DFT results

compound	symmetry	theory	remark	result
Ba4LaO4N	I4	DFT (r2SCAN)	-	unit cell volume (Z = 2) 418.8 Å³
Mn2AuZn	P4/mmm	SevenNet-l3i5 (machine-learned potential)	doubtful: it relaxed to a cell whose proportions differ from the given one's by over 8%	cell volume (Z = 1) 62.99 Å³
rock-salt chromium(III) nitride	Fm-3m	PBE+U	-	volume of the conventional unit cell (8 atoms) 74.24 Å³
zinc-blende indium monoarsenide	-	GFN1-xTB (tight binding)	-	conventional cell volume 225.3 Å³; number of formula units Z 4
Sr3Sc2Au2O5Se2	I4/mmm	MACE-MPA-0 (machine-learned potential)	-	unit cell volume (28 atoms) 480.5 Å³; volume per atom 17.16 Å³
TmFeO3	Pnma	r²SCAN+U	-	unit cell volume (Z = 4) 219.2 Å³
CrMoO5	P4/n	PBE+U	-	unit cell volume 178.1 Å³; number of formula units Z 2; volume per atom 12.72 Å³
yttrium disilicide	Fddd	BEEF-vdW	-	cell volume V 457.8 Å³; number of atoms in the cell 24
Mn5Fe	P1	DFT (r2SCAN)	-	volume of the conventional unit cell (Z = 1) 61.80 Å³
MnGeO4	Cmmm	DFT (r2SCAN)	-	cell volume V 111.2 Å³; number of formula units Z 2; volume per atom 9.270 Å³
HgV2(P2O7)2	P-1	r²SCAN+U	-	volume of the conventional unit cell (21 atoms) 260.8 Å³
Ge2Bi2Te5	Cm	DFT (PBEsol)	-	volume of the unit cell 561.1 Å³; number of atoms in the cell 18; volume per atom 31.17 Å³